DFT (PBEsol) run on MgCuAl (Imma) finished: unit cell volume (12 atoms) = 186.1 Å³
HSE06 hybrid DFT run on Mg3Zn3S4Te2 (P3m1) finished: unit cell volume = 292.8 Å³, number of formula units Z = 1
SOGGA run on InGa2AlAs4 (Pmm2) finished: unit cell volume (8 atoms) = 190.4 Å³
HSE06 hybrid DFT run on magnesium heptaboride (Imma) finished: unit cell volume (64 atoms) = 499.8 Å³, volume per atom = 7.810 Å³
r2SCAN meta-GGA run on AuZn5 (P-62m) finished: unit cell volume (Z = 1) = 87.29 Å³
PET-OMat-S (machine-learned potential) run on FeCo2Pt (C2/m) finished: unit cell volume (Z = 2) = 94.89 Å³, volume per atom = 11.86 Å³
DFT (PBEsol) run on Ba2SrIn4O9 (R32) finished: unit cell volume (hexagonal axes) = 722.8 Å³, number of atoms in the cell = 48
r2SCAN meta-GGA run on high-pressure rhombohedral KO3Cl finished: unit cell volume (hexagonal axes, Z = 3) = 242.9 Å³, volume per atom = 16.19 Å³
DFT (PBEsol) run on MgBeMn2Te4 (Cm) finished: unit cell volume = 450.3 Å³, number of formula units Z = 2
r2SCAN+rVV10 run on NaMg2InTe4 (Pmn2_1) finished: unit cell volume (16 atoms) = 568.6 Å³
DFT (PBEsol) run on MgPd2Ag (Fm-3m) finished: unit cell volume = 248.4 Å³, number of atoms in the cell = 16
r2SCAN meta-GGA run on Ba2Ag3Zn4Sn (P-4m2) finished: unit cell volume = 237.4 Å³, number of formula units Z = 1
PET-OMAD-S (machine-learned potential) run on NaGe2 (P-3m1) finished: unit cell volume = 70.21 Å³, number of formula units Z = 1
r2SCAN meta-GGA run on VGaO2 (R-3m) (remark: doubtful: the cells may be in different spin or electronic states, so their differences needn't come from the stated change) finished: unit cell volume (hexagonal axes) = 130.5 Å³, number of formula units Z = 3, volume per atom = 10.88 Å³
HSE06 hybrid DFT run on LiLa2TaO6 (P21/c) finished: unit cell volume (Z = 2) = 259.2 Å³
PET-OMat-S (machine-learned potential) run on FePdCo2 (P4/mmm) finished: unit cell volume = 49.36 Å³, number of atoms in the cell = 4, volume per atom = 12.34 Å³
DFT (PBEsol) run on GeSiO4 (P2_1) finished: unit cell volume = 176.8 Å³, number of formula units Z = 2
r2SCANh run on ZnGaBS4 (I-4) finished: unit cell volume = 250.6 Å³, number of formula units Z = 2
vdW-DF-C09 run on Zr3NiAgCuAl3 (P-6) finished: unit cell volume (9 atoms) = 151.2 Å³, volume per atom = 16.80 Å³
HSE06 hybrid DFT run on InAl3P4 (Amm2) finished: unit cell volume = 346.5 Å³, number of formula units Z = 2, volume per atom = 21.66 Å³
WC run on ScAu4 (I4/m) finished: unit cell volume (10 atoms) = 173.2 Å³
r2SCAN meta-GGA run on TaWB2 (Amm2) finished: unit cell volume = 86.08 Å³, number of formula units Z = 2
r2SCAN+rVV10 run on Po3Se4 (R-3m) finished: unit cell volume (hexagonal axes) = 581.9 Å³, number of atoms in the cell = 21
LAK run on LiPbH3 (Pm-3m) finished: unit cell volume = 56.59 Å³, number of formula units Z = 1